Computed values

Within r2SCAN, Ta4Mo3 in R-3m is found to have a DOS within ~0.2 eV of E_F of 0.715 states/eV per atom.

Within HSE06, SnRhCoMn in Pmmm, orthorhombic (remark: doubtful: it relaxed to a cell whose proportions differ from the given one's by over 8%) is found to have a polycrystalline longitudinal elastic wave velocity v_l of 4.878 km/s, a transverse sound velocity v_t of the polycrystalline aggregate of 2.631 km/s and a θ_D from elastic constants of 352.8 K.

CuMnO2 in C2/m was studied in r²SCAN+U+rVV10, where its enthalpy of formation equals -1.5 eV per atom.

Within r²SCAN+rVV10, HfS2 (0001) (P-3m1) on top of MoS2 (0001) (R3m) is found to have a work of separation (WoS) of 0.28 J m-2, a shortest interfacial contact distance of 3.44 angstrom and an interfacial dipole energy of 0.01 eV.

Sc7NiBr12 in R-3, rhombohedral was studied in r²SCAN+rVV10, where its avg. Bader vol. (Ni) equals 27.7 Å^3, its avg. Bader vol. (Sc) equals 11.6 Å^3 and its avg. Bader vol. (Br) equals 34.0 Å^3.

Within r²SCAN+U, Li4Cr2Sn3V3O16 in P1 is found to have an absolute value of the spin moment μ_S at the Cr site (SOC included) of 2.51 Bohr magnetons and a spin contribution to the total magnetic moment with SOC of 1.00 μB per formula unit.

UAs in R-3m was studied in r2SCAN, where its net magnetic moment μ equals 1.4 μB per atom.

ZnS0.25Se0.375Te0.375/InP on InP(110) was studied in HSE06+SOC, where its valence-band edge of ZnS0.25Se0.375Te0.375 above that of InP equals 0.0301 eV, its theoretical band gap of ZnS0.25Se0.375Te0.375 equals 1.64 eV and its theoretical band gap of InP equals 1.38 eV.

NbSbO5 in P4/n, tetragonal was studied in RS-DDH, where its theoretical band gap equals 4.3 eV.

Mg at the Al position in AlZn2AgS4 in I-42m, tetragonal (defect formation energy minimized over growth conditions) was studied in r²SCAN with HSE06 band edges, where its formation energy at the VBM for charge state +1 equals 1.23 eV, its formation energy at the VBM for charge state 0 equals 1.36 eV and its formation energy at the VBM for charge state -1 equals 1.81 eV.

Gd2O3 (110) (Ia-3) covered by Ti5Te4 (110) (I4/m) was studied in r²SCAN+rVV10 with HSE06 band edges (remark: this method failed a lab check: a barrier's change between two metals on one substrate; 4f levels left out), where its φ_Bn equals 1.23 eV and its φ_Bp equals 4.16 eV.

Within r2SCAN, PtPdCo2Si2 in P4mm, tetragonal is found to have a volume-normalized absorption cross section of a small nanosphere in water (400–700 nm) of 12 μm²/μm³ and a volume-normalized absorption cross section of a small nanosphere in water (700–1350 nm) of 5.0 μm²/μm³.

Within HSE06, H2S·2HF in P1, triclinic is found to have a theoretical E_g (direct) of 6.28 eV and a theoretical E_g^SOC of 6.28 eV.

Within r²SCAN shifted to the HSE06 gap+SOC, BiMg2O6P in Cmcm, orthorhombic is found to have a zero-frequency electronic refractive index of 1.85, an electronic contribution to the dielectric constant of 3.40, a RI at 589 nm of 1.88, an optical anisotropy Δn in the long-wavelength limit of 0.085, a birefringence at 589 nm of 0.099 and an Abbe number of 33.

Within DD-RSH-CAM, Tl3TaS4 in I-43m is found to have a theoretical min. direct gap of 3.359 eV. Measurements on Tl3TaS4 (I-43m) find an optical gap of 2.6 eV (optical transmittance edge).

the (100) Ag2BaSiS2Te2 surface in C2, monoclinic (17.8-Å-thick slab) was studied in PBEsol (remark: doubtful: the cells may differ in a second way, such as a distortion that only some of them made, so their differences needn't come from the stated change), where its specific surface energy equals 0.2 J m-2.

Within r2SCAN, Mg2Zn3Se4Te in R3m (-2.4% uniaxial strain along [1-100]) is found to have a volume per atom of 25 Å3/atom.

Within r²SCAN+rVV10 with HSE06 band edges, Cr at the Ca position in BiAgCa in P63mc, hexagonal (defect formation energy minimized over growth conditions) (remark: further charges may be stable) is found to have a formation energy at the VBM for charge state -1 of 1.00 eV and a formation energy at the VBM for charge state -2 of 1.70 eV.

Within r2SCAN, GaNiV4 in Cmmm, orthorhombic is found to have a V 3d electron count per atom (filled states) of 4.0, a centre of gravity of the occupied V 3d states with respect to the Fermi energy of -1.62 eV, a Ni 3d electron count per atom (filled states) of 8.8, a centre of gravity of the occupied Ni 3d states with respect to the Fermi energy of -2.28 eV, a Ga 4s electron count per atom (filled states) of 1.2 and a centre of gravity of the occupied Ga 4s states with respect to the Fermi energy of -7.31 eV.

PtKCsS2 in Imm2, orthorhombic was studied in r²SCAN+rVV10 shifted to the HSE06 gap, where its zero-frequency electronic refractive index equals 2.29, its electronic contribution to the dielectric constant equals 5.25, its RI at 589 nm equals 2.43, its optical anisotropy Δn in the long-wavelength limit equals 0.540, its birefringence at 589 nm equals 0.690 and its threshold energy for direct absorption of 1 per micrometer equals 2.99 eV.

N vacancy in Ti3O3N2 in Cm (site 2a at 0.82 0 0.06, in equilibrium with the phases into which the crystal would decompose) was studied in r²SCAN with HSE06 band edges (remark: further charges may be stable), where its formation energy at the VBM for charge state +3 equals -4.58 eV and its formation energy at the VBM for charge state +2 equals -1.73 eV.

Within r²SCAN+rVV10, Sn3Te4 in R-3m, rhombohedral (fixed Pt3Te4 cell) is found to have an average nearest-neighbour interatomic distance of 2.802 angstrom and an average Sn-site bond length (6 nearest neighbors) of 2.816 angstrom.

Within rVV10, a sheet of LiSO3F in C2/m, monoclinic (number of layers: 2) is found to have an energy of cleavage of 0.3 J m-2.

AlZr5 in P4/mmm, tetragonal was studied in r2SCAN, where its plasma energy ħω_p equals 4.33 eV, its root mean square (RMS) electron velocity on the Fermi surface equals 3.89 ×10⁵ m/s, its ρ_0λ product equals 11.1 ×10⁻¹⁶ Ω m², its ħω_p,min equals 3.42 eV, its largest principal value of ω_p equals 4.71 eV and its product of bulk resistivity and mean free path (ρ_0λ) along the optimal axis equals 8.87 ×10⁻¹⁶ Ω m².

RuSrBaO4 in I4mm, tetragonal was studied in r2SCAN, where its B_0 equals 132 GPa.

Within WC, W at the vanadium position in a sheet of PtVSe4 (site fraction 1/6) (remark: doubtful) is found to have an electron work function of 4.8 eV.

Within r²SCAN+SOC, holes in InSiTe3 in P-31m, trigonal (remark: The undoped crystal's own electrons and holes change the coefficient by 10 μV/K or more up to 10¹⁸ per cm³ at 600 K and up to 10¹⁹ at 900 K, and the second set's often at heavier doping and lower temperature too. Those values, of which some even have their sign reversed, hang on the gap, and on giving electrons and holes the same relaxation time. r2SCAN usually makes a gap too narrow. HSE06 gives these bands a gap of 0.81 eV) is found to have a 300 K Seebeck coefficient when doped to 1e+18 carriers per cubic centimeter of 397 uV/K, a 300 K Seebeck coefficient when doped to 1e+19 carriers per cubic centimeter of 219 uV/K, a 300 K Seebeck coefficient when doped to 1e+20 carriers per cubic centimeter of 119 uV/K and a 300 K Seebeck coefficient when doped to 1e+21 carriers per cubic centimeter of 71 uV/K.

NiAgKCl6 in P312, trigonal was studied in r²SCAN+U+rVV10, where its energy above the convex hull equals 80 meV per atom and its density equals 2.94 g/cm³.

Within r2SCAN, Rh2(SeO3)3 in P63/m (at 600 K) is found to have a phonon frequency at which cumulative κ_lat reaches 50% of the total of 43 cm-1 and a phonon frequency at which cumulative κ_lat reaches 90% of the total of 94 cm-1.

CuAs3O8 in C2/m, monoclinic was studied in r²SCAN+SOC (remark: The undoped crystal's own electrons and holes change the coefficient by 10 μV/K or more up to 10²⁰ per cm³ at 300 K, up to 10²¹ at 600 K and up to 10²¹ at 900 K, and the second set's often at heavier doping and lower temperature too. Those values, of which some even have their sign reversed, hang on the gap, and on giving electrons and holes the same relaxation time. r2SCAN usually makes a gap too narrow. HSE06 gives these bands a gap of 0.96 eV; The holes are so heavy that they may hop rather than move in bands, which the calculation assumes), where its intrinsic thermopower along the most conductive direction at room temperature equals -203 uV/K, its intrinsic thermopower along the most conductive direction at 600 K equals -148 uV/K, its intrinsic thermopower along the most conductive direction at 900 K equals -137 uV/K, its thermopower S at room temperature (undoped, direction of second-highest electrical conductivity) equals -190 uV/K, its thermopower S at 600 K (undoped, direction of second-highest electrical conductivity) equals -148 uV/K and its thermopower S at 900 K (undoped, direction of second-highest electrical conductivity) equals -128 uV/K.

NbZr2B6 in P6/mmm, hexagonal was studied in PBEsol, where its density equals 6.457 g/cm³, its average nearest-neighbour interatomic distance equals 2.027 angstrom, its lattice parameter along the a axis equals 5.427 angstrom, its unit-cell edge length c equals 3.430 angstrom and its average Nb-site bond length (12 nearest neighbors) equals 2.482 angstrom.

Cmcm TiSi2(010) on R3m InSe(0001) was studied in r²SCAN+rVV10, where its shortest interfacial contact distance equals 2.60 angstrom and its interfacial dipole energy equals -0.44 eV.